Computed values

We ran r²SCAN+U on CuCdO2 (#123) and found that its net moment per formula unit is 0.00 μB.
We ran r2SCAN on Li2MnNiO3 (#19) and found that its net moment is 0.00 μB/formula unit.
When Ti3P-type Ta3Ge is calculated with r²SCAN+rVV10, the net magnetic moment per formula unit is 0.00 μB.
We ran r²SCAN+rVV10 on CoMnO3(OH) (#6) and found that its magnetic moment per formula unit is 0.00 μB.
We ran PBE on Gd2O2Se (#164) and found that its total spin moment is 0.00 μB per formula unit.
When YGaTe (#164) is calculated with r²SCAN+rVV10, the magnetic moment is 0.00 μB/formula unit.
When Ra2NbWO6 (Fm-3m) is calculated with r²SCAN+U, the magnetic moment is 0.00 μB per formula unit.
We ran LAK on zircon GdVO4 (remark: other calculations of this phase find no net moment) and found that its net magnetic moment per formula unit is 7.00 μB.